Simulation summary

When RuIrZn (space group I4mm, tetragonal) is calculated with r2SCAN meta-GGA, the average Bader charge of Ru is 0.03 e, the average Bader charge of Ir is -0.39 e and the average Bader charge of Zn is 0.36 e.
We ran r2SCAN meta-GGA on CaZn3In (space group Cmme, orthorhombic) and found that its average Bader charge of Ca is 1.40 e, its average Bader charge of Zn is -0.37 e and its average Bader charge of In is -0.28 e.